Computed values

formula, space group, system, theory, remark, result
AsScTe3, C2/m, "temperature: 600, bands: hse06, carriers: holes, doping: 19", "AMSET without the carriers' screening of phonons (r2SCAN's bands fitted to HSE06's, with spin-orbit coupling)", -, hole mobility at 600 K (AMSET) 46 cm²/Vs; AMSET-calculated p-type mobility at 600 K along the axis with the second-highest mobility 51 cm²/Vs; polar optical phonon (POP) fraction of intrinsic hole scattering at 600 K 93 %; polar optical phonon scattering rate of holes in the pure crystal at 600 K 87.5 per ps; μp from AMSET at 600 K and 10¹⁹ holes/cm³ 41 cm²/Vs; electrical conductivity σ computed with AMSET for 10¹⁹ cm⁻³ hole doping at 600 K 67 S/cm
kyanite-type Al2GeO5, -, "Al-site Si (SiAl), site 2i at 0.04 0.32 0.3", r2SCAN with HSE06 band edges, -, unpaired-spin count for q = +1 0.00; unpaired-spin count for q = 0 1; unpaired-spin count for q = -1 0.00
ZrSe2/PbI2 bilayer, -, -, r2SCAN+rVV10, -, interlayer binding energy 10.4 meV/Å²; interlayer distance d 3.59 Å; interfacial dipole 0.0971 eV
B2GeNi6, Immm, -, r²SCAN, -, Ni 3d partial density of states at the Fermi level per eV per Ni atom 0.60; Ge 4s partial density of states at the Fermi level per eV per Ge atom 0.032; Ge 4p partial density of states at the Fermi level per eV per Ge atom 0.32; B 2p partial density of states at the Fermi level per eV per B atom 0.28
BaCo4O7Ru, Cc, -, r2SCAN+U, -, ρ_calc 6.03 g/cm³
CuNi2Sn4, R-3m, -, PBEsol, -, computed energy band gap 0.00 eV
orthorhombic CrSBr (001) grown on tetragonal CdSnP2 (110), -, -, r2SCAN+rVV10, -, work per unit area to separate the interface into two free surfaces 0.19 J/m^2; shortest interfacial contact distance 3.49 Å; interfacial dipole 0.10 eV
Fe3MnSi4, R3, "(11-20) slab, a half-occupied layer of Si termination above Si and MnSi", r²SCAN, -, E_vac − EF 4.81 eV
CuPd2Rh, P4/mmm, -, r²SCAN, -, Vzz(Cu) -0.07 ×10²¹ V/m²; copper electric field gradient (EFG) asymmetry parameter 0.00; Cu quadrupolar coupling constant CQ (absolute value) 0.346 MHz; maximum copper nuclear quadrupole resonance (NQR) frequency 0.173 MHz
Ba2RhZnN, P4/mmm, -, r2SCAN+rVV10, -, elastic shear modulus 29.0 GPa; Young's modulus 75.1 GPa; Poisson's ratio 0.30; ρ_calc 6.11 g/cm³; inverse volume compressibility 55.8 GPa; AU 3.2
BaGd2PtO5, P4/mbm, -, r²SCAN, -, splitting between the top valence band and the next same-spin band 0.03 eV
α-O8W2Zr, -, Zr-site Er (ErZr), r2SCAN with HSE06 band edges, 4f levels left out, (0/-) charge transition level above the VBM 1.49 eV; (0/-) charge transition level below the CBM 3.70 eV
BBa2GePt6, R-3m, -, r²SCAN, -, imaginary part of the dielectric constant due to interband transitions at 0.5 eV 68; imaginary part of the dielectric constant due to interband transitions at 0.75 eV 38; imaginary part of the dielectric constant due to interband transitions at 1 eV 33; imaginary part of the dielectric constant due to interband transitions at 1.25 eV 32; imaginary part of the dielectric constant due to interband transitions at 1.5 eV 25; imaginary part of the dielectric constant due to interband transitions at 2 eV 17
La6O12U, R-3, -, r2SCAN+rVV10, -, formation enthalpy -3.77 eV atom⁻¹
GaSb3SnZn, Imm2, at 300 K, r2SCAN+rVV10, -, phonon thermal conductivity (κph) 12 W m-1 K-1; isotopically pure lattice thermal conductivity 13 W m-1 K-1; lattice thermal conductivity κL for 100 nm grains 5.4 W m-1 K-1; phonon thermal diffusivity Dph 9.5 mm²/s; ρc_v 1.31 MJ/(m³ K); Cv-weighted anharmonic phonon linewidth as % of frequency 0.75
AlCu3Zn4, C2/m, -, r²SCAN, -, reflectivity at 450 nm 71 %; reflectivity at 550 nm 69 %; reflectivity at 633 nm 66 %; reflectivity at 650 nm 65 %
NTa3Zn3, Fd-3m, -, r²SCAN, -, unscreened Drude ħω_p 2.17 eV; energy of the lowest-lying plasmon 18.13 eV; fraction of incident sunlight absorbed by an opaque specimen 46 %; luminous transmittance T_lum for a 10 nm thin film 26 %; ⟨ε2^inter⟩ (800–2500 nm) 38
Au3NaO4, Pm-3n, -, r²SCAN, -, ρ_calc 10.82 g/cm³; decomposition energy ΔEd (compound minus competing phases) 32 meV per atom; cohesive energy per atom 3.32 eV atom⁻¹; density of states at the Fermi energy 0.33 per eV per atom
BaBr3Tl, Cmcm, -, r2SCAN+rVV10, -, energy above the convex hull 87 meV per atom; cohesive energy per atom 3.63 eV atom⁻¹; ρ_calc 5.10 g/cm³; DFT+SOC formation energy -1.790 eV atom⁻¹
hexagonal Al2O4Sr, P6_3, -, r²SCAN, -, ρ_calc 3.55 g/cm³; decomposition energy ΔEd (compound minus competing phases) 7 meV per atom; cohesive energy per atom 6.22 eV atom⁻¹
Ag2RuV, P4/nmm, "(101) slab, 8.6 Å film", r2SCAN+SOC, -, E_vac − EF 4.31 eV
SeTaTe, P3m1, -, HSE06+D3(BJ), doubtful: it includes the strain energy of another functional's geometry, formation enthalpy -0.61 eV atom⁻¹
Ge6Se8Sn, -, 2D sheet, PBEsol, -, lattice parameter a 9.084 Å; b lattice parameter 9.084 Å; thickness t measured between outermost atomic centres 3.002 Å
ZnZr3, Pmmn, -, WC, -, computed energy band gap 0.00 eV